Crystal  Space group  Case  experiment  Method  Theoretical band-gap energy [eV]
MgAlSbTe  R3m  -  -  DFT-HSE06  2.15
HgAg2Cl6  I4_1/amd  -  -  r2SCAN+rVV10  0.00
TaBiO2F4  I-4m2  -  -  DFT-HSE06  3.49
KO3Br  R3m  biaxially strained by +3.6% in the (0001) plane  -  GLLB-SC  6.04
rock salt BaSe  Fm-3m  biaxially strained by -1% in the (001) plane  unstrained BaSe (NaCl type, Fm-3m): band gap 3.42 eV (single crystal, 2 K, indirect, X conduction band to Gamma valence band)  DFT (LDA)  1.69
TiCoKO4  Pma2  -  -  DFT-HSE06  3.98
beta-NaFeO2-type ZnGeN2  -  -  band gap 3.4 eV (vapor-liquid-solid grown, photoluminescence)  DFT-PBE  1.64
Cs2BaTe2O6  R-3m  -  -  DFT-HSE06  4.66
Ca3MoO6  R-3  -  -  DFT-HSE06  4.02
SrIn2S4  Cmcm  start: r²SCAN  -  GW (G0W0 from r2SCAN)  2.02
BaPdS2  Cmcm  -  -  DFT-HSE06  1.19
HfSiC2  R3m  +2.4% biaxial (0001) strain at constant perpendicular cell length  -  DFT-HSE06  2.11